Within DFT (r2SCAN), Au2PrSi2 [I4/mmm, No. 139] is found to have a vibrational entropy (50 K) of 32.5 J/(mol K), a vibrational entropy (100 K) of 78.5 J/(mol K), a vibrational entropy (200 K) of 145.5 J/(mol K), a vibrational entropy (298 K) of 190.5 J/(mol K), a vibrational entropy (600 K) of 274.5 J/(mol K) and a vibrational entropy (1000 K) of 337.5 J/(mol K).
Nb6Co16Ge7 [Fm-3m] was studied in DFT (r2SCAN), where its energy above hull equals 111 meV/atom, its cohesive energy equals 5.09 eV/atom, its states at Fermi level equals 0.44 per eV per atom, its unenhanced Sommerfeld coefficient equals 30.2 mJ/(mol K²) and its density equals 9.09 g/cm³.
Within PBEsol+DMFT, Au2Ti [I4/mmm, No. 139] (+2.4% isotropic strain within the (100) plane) is found to have an electronic heat capacity coefficient γ of 10.323 mJ/(mol K²).
Within r²SCAN, harmonic, at constant volume, N3Sc2Ti [P-3m1, No. 164] is found to have a harmonic heat capacity at 298 K by r2SCAN of 110.4 J/(mol K).
CrN3WZr [P3m1, No. 156] was studied in PBEsol+DMFT, where its electronic heat capacity coefficient γ equals 12.132 mJ/(mol K²).
Al3CoGe2Hf3 [P-62m, No. 189] was studied in DFT (r2SCAN), where its energy above hull equals 25 meV/atom, its cohesive energy equals 5.29 eV/atom, its states at Fermi level equals 0.37 per eV per atom, its unenhanced Sommerfeld coefficient equals 7.92 mJ/(mol K²), its density equals 9.19 g/cm³ and its formation energy with spin-orbit coupling equals -0.590 eV/atom.
Within DFT (r2SCAN), F6MgPd [R-3, No. 148] is found to have an isochoric heat capacity (50 K) of 24.0 J/(mol K), an isochoric heat capacity (100 K) of 69.6 J/(mol K), an isochoric heat capacity (200 K) of 129.6 J/(mol K), an isochoric heat capacity (298 K) of 159.2 J/(mol K), an isochoric heat capacity (600 K) of 187.2 J/(mol K) and an isochoric heat capacity (1000 K) of 195.2 J/(mol K).
Within DFT (r2SCAN), Fe2VZn [Fm-3m, No. 225] is found to have an energy above hull of 146 meV/atom, a cohesive energy of 3.83 eV/atom, a states at Fermi level of 1.25 per eV per atom, an unenhanced Sommerfeld coefficient of 11.76 mJ/(mol K²) and a density of 7.47 g/cm³.
MgTaFe4 [F-43m] was studied in DFT (r2SCAN), where its energy above hull equals 68 meV/atom, its cohesive energy equals 4.70 eV/atom, its states at Fermi level equals 0.39 per eV per atom, its unenhanced Sommerfeld coefficient equals 5.52 mJ/(mol K²), its density equals 8.91 g/cm³ and its formation energy with spin-orbit coupling equals 0.024 eV/atom.
Within DFT (r2SCAN), B2 ErZn is found to have an energy above hull of 0.0 meV/atom, a states at Fermi level of 0.85 per eV per atom, an unenhanced Sommerfeld coefficient of 4.00 mJ/(mol K²) and a density of 8.94 g/cm³.
Within DFT (r2SCAN), F13Sb4Tl [I-4, No. 82] is found to have a vibrational entropy (50 K) of 103 J/(mol K), a vibrational entropy (100 K) of 236 J/(mol K), a vibrational entropy (200 K) of 441 J/(mol K), a vibrational entropy (298 K) of 590 J/(mol K), a vibrational entropy (600 K) of 882 J/(mol K) and a vibrational entropy (1000 K) of 1105 J/(mol K).
Within DFT (r2SCAN), CrEu3O6 [Cmc21, No. 36] is found to have an energy above hull of 17 meV/atom, a cohesive energy of 5.70 eV/atom, a states at Fermi level of 0.98 per eV per atom, an unenhanced Sommerfeld coefficient of 23.1 mJ/(mol K²) and a density of 6.83 g/cm³.
AlTa8 [I4/mmm, No. 139] was studied in DFT (r2SCAN), where its energy above hull equals 57 meV/atom, its cohesive energy equals 7.53 eV/atom, its states at Fermi level equals 0.98 per eV per atom, its unenhanced Sommerfeld coefficient equals 20.88 mJ/(mol K²), its density equals 15.26 g/cm³ and its formation energy with spin-orbit coupling equals -0.058 eV/atom.
ordered Cr4In0.5Ga0.5 [P4/m, No. 83] was studied in PBEsol+DMFT, where its electronic heat capacity coefficient γ equals 13.035 mJ/(mol K²).
Within DFT (r2SCAN), AgPd5Pt6 [Immm, No. 71] is found to have an energy above hull of 24 meV/atom, a cohesive energy of 4.81 eV/atom, a states at Fermi level of 1.57 per eV per atom, an unenhanced Sommerfeld coefficient of 44.3 mJ/(mol K²), a density of 16.45 g/cm³ and a formation energy with spin-orbit coupling of -0.026 eV/atom.
Within DFT (r2SCAN), Ni3PtSi4Zr2 [P-4m2, No. 115] is found to have an energy above hull of 15 meV/atom, a cohesive energy of 5.84 eV/atom, a states at Fermi level of 0.40 per eV per atom, an unenhanced Sommerfeld coefficient of 9.4 mJ/(mol K²), a density of 7.84 g/cm³ and a formation energy with spin-orbit coupling of -0.871 eV/atom.
Within PBEsol+DMFT, SrCu3S2O2 [Amm2] is found to have an electronic heat capacity coefficient γ of 3.728 mJ/(mol K²).
Within DFT (r2SCAN), Ag2Au3Ca2 [C2/m, No. 12] is found to have an energy above hull of 36 meV/atom, a cohesive energy of 3.43 eV/atom, a states at Fermi level of 0.29 per eV per atom, an unenhanced Sommerfeld coefficient of 4.76 mJ/(mol K²), a density of 9.74 g/cm³ and a formation energy with spin-orbit coupling of -0.545 eV/atom.
Mn2Se3V [P21/m, No. 11] was studied in r²SCAN+rVV10, where its energy above hull equals 184 meV/atom, its cohesive energy equals 4.12 eV/atom, its states at Fermi level equals 0.26 per eV per atom, its unenhanced Sommerfeld coefficient equals 3.72 mJ/(mol K²) and its density equals 5.15 g/cm³.
Within PBEsol+DMFT, L12 Rh3V ([111] axis strained uniaxially by -0.75%) is found to have an electronic heat capacity coefficient γ of 6.400 mJ/(mol K²).
ordered Si0.25Ge0.75O2 [C2, No. 5] was studied in DFT (PBEsol), where its mean linear thermal expansion coefficient at 300 K equals 14.99 10⁻⁶/K, its mean Grüneisen parameter at 300 K equals 0.410, its heat capacity at constant pressure at 300 K equals 51.66 J/(mol K) and its entropy at 298.15 K equals 56.88 J/(mol K).
YSc2HfN4 [P2/m] was studied in DFT (r2SCAN), where its energy above hull equals 50 meV/atom, its cohesive energy equals 6.78 eV/atom, its states at Fermi level equals 0.15 per eV per atom, its unenhanced Sommerfeld coefficient equals 2.72 mJ/(mol K²), its density equals 7.05 g/cm³ and its formation energy with spin-orbit coupling equals -2.065 eV/atom.
Within r²SCAN+U, InMgMnO4 [P4122, No. 91] is found to have a vibrational entropy (50 K) of 5.6 J/(mol K), a vibrational entropy (100 K) of 25.2 J/(mol K), a vibrational entropy (200 K) of 76.3 J/(mol K), a vibrational entropy (298 K) of 124.6 J/(mol K), a vibrational entropy (600 K) of 230.3 J/(mol K) and a vibrational entropy (1000 K) of 315.7 J/(mol K).
C3Ta2Ti [Immm, No. 71] was studied in DFT (r2SCAN), where its isochoric heat capacity (50 K) equals 16.8 J/(mol K), its isochoric heat capacity (100 K) equals 45.0 J/(mol K), its isochoric heat capacity (200 K) equals 82.8 J/(mol K), its isochoric heat capacity (298 K) equals 108.0 J/(mol K), its isochoric heat capacity (600 K) equals 136.2 J/(mol K) and its isochoric heat capacity (1000 K) equals 144.6 J/(mol K).